Within r²SCAN, Zn4Ni5Mo (P4/mmm, #123) is found to have an imaginary part of the interband dielectric function at 3 eV of 11 and an imaginary part of the interband dielectric function at 5 eV of 8.3.
La2MgPd3Zn4 (P-4m2) was studied in r²SCAN, where its imaginary part of the interband dielectric function at 0.5 eV equals 93, its imaginary part of the interband dielectric function at 0.75 eV equals 65, its imaginary part of the interband dielectric function at 1 eV equals 46, its imaginary part of the interband dielectric function at 1.25 eV equals 28, its imaginary part of the interband dielectric function at 1.5 eV equals 18 and its imaginary part of the interband dielectric function at 2 eV equals 12.
PbPdYb (P-62m, #189) was studied in r²SCAN, where its imaginary part of the interband dielectric function at 3 eV equals 9.8 and its imaginary part of the interband dielectric function at 5 eV equals 7.1.
Zr4TiCo (P4/mcc) was studied in r²SCAN, where its imaginary part of the interband dielectric function at 0.5 eV equals 97, its imaginary part of the interband dielectric function at 0.75 eV equals 71, its imaginary part of the interband dielectric function at 1 eV equals 62, its imaginary part of the interband dielectric function at 1.25 eV equals 44, its imaginary part of the interband dielectric function at 1.5 eV equals 33 and its imaginary part of the interband dielectric function at 2 eV equals 23.
Within r²SCAN, Zr2ZnSb (P21/m) is found to have an imaginary part of the interband dielectric function at 3 eV of 13 and an imaginary part of the interband dielectric function at 5 eV of 10.
Sr2MgAu4Ga3 (P-4m2) was studied in r²SCAN, where its imaginary part of the interband dielectric function at 0.5 eV equals 105, its imaginary part of the interband dielectric function at 0.75 eV equals 42, its imaginary part of the interband dielectric function at 1 eV equals 25, its imaginary part of the interband dielectric function at 1.25 eV equals 24, its imaginary part of the interband dielectric function at 1.5 eV equals 20 and its imaginary part of the interband dielectric function at 2 eV equals 14.
Within r²SCAN, CoP3 (Im-3) is found to have an imaginary part of the interband dielectric function at 3 eV of 22 and an imaginary part of the interband dielectric function at 5 eV of 17.
ZnPt8Pd2 (C2/m, #12) was studied in r²SCAN, where its imaginary part of the interband dielectric function at 3 eV equals 12 and its imaginary part of the interband dielectric function at 5 eV equals 4.8.